First-principles data

Crystal  Symmetry  Theory  Result
CoSn2 (cobalt distannide)  I4/mcm  DFT-r2SCAN  unit cell volume 216.6 Å³; number of formula units Z 4
CuZn2CdO4  Pm  SevenNet-0 (machine-learned potential)  volume of the conventional unit cell 106.4 Å³; number of formula units Z 1
ScCoSi  Pnma  MACE-MPA-0 (machine-learned potential)  unit-cell volume (12 atoms) 174.6 Å³
CdHgZnSe3  Cm  DFT-r2SCAN  volume of the unit cell 322.7 Å³; number of atoms in the cell 12
ScSiBi4  C2/m  r2SCAN+rVV10  volume of the conventional unit cell 688.1 Å³; number of formula units Z 4
Cd4ZnS3Se2  Imm2  PET-OMat-S+D3(BJ) (machine-learned potential)  unit cell volume 503.6 Å³; number of formula units Z 2; volume per atom 25.18 Å³
ordered Al0.5In0.5N  P3m1  PET-MAD-S 1.6 (machine-learned potential)  unit cell volume 51.49 Å³; number of atoms in the cell 4
KCu2S2  Pnnm  DFT-r2SCAN  volume of the conventional unit cell (Z = 2) 240.2 Å³
C4H10N2O2  Pnma  SevenNet-l3i5+D3(BJ) (machine-learned potential)  unit cell volume (72 atoms) 693.4 Å³; volume per atom 9.631 Å³
Ta2WCO2  Amm2  PET-MAD-S 1.6 (machine-learned potential)  volume of the conventional unit cell 130.7 Å³; number of formula units Z 2
Pd3Bi2S2  I213  DFT-r2SCAN  cell volume (28 atoms) 590.2 Å³
AgCr2S4  Fd-3m  DFT-r2SCAN  conventional cell volume (Z = 8) 1043 Å³
W3Si2Ge4  C2  DFT-r2SCAN  cell volume V (Z = 2) 260.6 Å³; volume per atom 14.48 Å³
SrMg5Sn2O  Cm  rMS-RPBEl  unit cell volume (Z = 2) 401.3 Å³; volume per atom 22.29 Å³
cubic boron arsenide  F-43m  GFN1-xTB (tight binding)  conventional cell volume (Z = 4) 104.5 Å³
Al2SiTe  I-42d  DFT-PBEsol  unit-cell volume 419.4 Å³; number of atoms in the cell 16